{"formula": "trigonal Cs3Na2ZnF9", "sg": "P-3m1, trigonal", "xc": "DFT-r2SCAN", "net magnetic moment [μB per formula unit]": 2.00}
{"formula": "cubic DyMgCu4", "sg": "F-43m, cubic", "xc": "DFT-r2SCAN", "remark": "4f moments left out", "net moment per formula unit [μB]": 0.00}
{"formula": "CrCo2In", "sg": "Fm-3m", "xc": "DFT-PBEsol", "remark": "other calculations of this phase find no net moment", "total magnetic moment [μB per formula unit]": 3.11}
{"formula": "cubic RuIn2", "sg": "Fm-3m, cubic", "xc": "DFT-PBE", "total magnetic moment per formula unit [μB]": 0.00}